NaLaCo2O6 (space group No. 23)
functional: r²SCAN
unit cell volume (Z = 2): 211.8 Å³
volume per atom: 10.59 Å³

edgarbaileyite (Hg6Si2O7)
functional: PET-MAD-S 1.6+D3(BJ) (machine-learned potential)
cell volume V (30 atoms): 497.0 Å³

C12H24N2Se2 (space group No. 2)
functional: HSE06+D3
volume of the conventional unit cell (40 atoms): 372.5 Å³

Mg3ScN3 (space group No. 10)
functional: r²SCAN
volume of the conventional unit cell: 182.6 Å³
number of formula units Z: 2

rock-salt SrSe (space group No. 225)
functional: PBEsol, at 300 K with vibrations, on the crystal relaxed again in that
unit cell volume: 241.4 Å³
number of atoms in the cell: 8

Mg2Al2Se4S (space group No. 164)
functional: rev-vdW-DF2
unit-cell volume: 204.5 Å³
number of atoms in the cell: 9

Rb6K3Rh2O9 (space group No. 2)
functional: r²SCAN
cell volume V (20 atoms): 414.2 Å³

Ir2BeAl (space group No. 225)
functional: r²SCAN
cell volume V: 195.4 Å³
number of formula units Z: 4
volume per atom: 12.21 Å³

Zr2NbTe3 (space group No. 189)
functional: r2SCAN+rVV10
unit cell volume: 138.7 Å³
number of atoms in the cell: 6
volume per atom: 23.12 Å³

delta-Al3Ni2 (space group P-3m1)
functional: GGA-PBEsol
volume of the conventional unit cell (5 atoms): 67.45 Å³

Cs3Na2HgF9 (space group No. 164)
functional: r²SCAN
unit cell volume (15 atoms): 272.6 Å³
volume per atom: 18.17 Å³

Na5InS4 (space group No. 11)
functional: r2SCAN+rVV10
cell volume V: 454.4 Å³
number of atoms in the cell: 20

Hf2WAl3 (space group R-3m)
functional: HSE
cell volume (hexagonal axes, Z = 3): 314.6 Å³

CaGeO3 (space group No. 167)
functional: r²SCAN
unit cell volume (hexagonal axes, Z = 6): 432.7 Å³

anti-CdI2-type Ti2O (space group P-3m1)
functional: PET-OMat-S (machine-learned potential)
unit cell volume: 36.93 Å³
number of formula units Z: 1
volume per atom: 12.31 Å³

VGe (space group Pnma)
functional: r²SCAN
volume of the unit cell: 119.0 Å³
number of atoms in the cell: 8
volume per atom: 14.87 Å³

InGaSn6 (space group No. 123)
functional: r²SCAN
cell volume V: 209.0 Å³
number of formula units Z: 1

Ag2MnSnSe4 (space group No. 121)
functional: HISS
cell volume V: 436.0 Å³
number of formula units Z: 2

Mo3Ru4Ti (space group No. 139)
functional: GGA-PBEsol
volume of the conventional unit cell (Z = 2): 230.1 Å³

M'-YTaO4 (space group No. 13)
functional: SevenNet-l3i5 (machine-learned potential)
unit cell volume (12 atoms): 152.3 Å³

rock-salt NdSe (space group Fm-3m)
functional: r2SCAN+rVV10
cell volume V: 211.1 Å³
number of formula units Z: 4
volume per atom: 26.39 Å³

MnFePt2Ni4 (space group No. 25)
functional: CHGNet 0.3.0 (machine-learned potential)
cell volume: 99.21 Å³
number of formula units Z: 1

Ga5NP2As2 (space group R3m)
functional: PET-OMAD-S (machine-learned potential)
unit cell volume (hexagonal axes, 30 atoms): 577.8 Å³

Ba2Cu2HfSeS4 (space group C2/m)
functional: HISS
volume of the conventional unit cell (20 atoms): 465.6 Å³

Zr4PtPd3Ge4 (space group No. 6)
functional: PET-OMat-S (machine-learned potential)
volume of the conventional unit cell (12 atoms): 208.7 Å³

MgHgS2 (space group C2/m)
functional: MACE-MPA-0 (machine-learned potential)
unit cell volume: 181.2 Å³
number of formula units Z: 2

K2HgPbO4 (space group P2/m)
functional: r²SCAN
unit cell volume: 127.2 Å³
number of atoms in the cell: 8
volume per atom: 15.90 Å³

HfZrTi2O8 (space group No. 25)
functional: GGA-PBEsol
unit cell volume: 123.8 Å³
number of formula units Z: 1

TaIr (space group No. 63)
functional: r²SCAN
unit cell volume (8 atoms): 131.2 Å³
volume per atom: 16.40 Å³

Ba4Sr8Mg3In (space group No. 107)
functional: GGA-PBEsol
cell volume: 1447 Å³
number of atoms in the cell: 32
volume per atom: 45.23 Å³

PbAu2O5 (space group No. 15)
functional: r2SCAN+rVV10
unit-cell volume (Z = 4): 405.4 Å³

Ba2SrIn2As2P2 (space group Cm)
functional: PET-MAD-S 1.6 (machine-learned potential)
cell volume V: 527.2 Å³
number of atoms in the cell: 18